DFT-r2SCAN run on intermetallic NbCrPd14 (P4/mmm) finished: enthalpy of formation = -0.2 eV atom⁻¹
DFT-HSE06 run on ZnAlON (Pca21) finished: high-frequency dielectric constant = 3.91, index of refraction = 1.98, optical anisotropy Δn = 0.021, reflectance R (hν < E_g) = 0.108, optical polarizability = 5.18 Å³ per formula unit